compound	space group	functional	volume of the conventional unit cell [Å³]	number of formula units Z
Co5Ni3B7	Pmm2	r2SCAN meta-GGA	120.3	1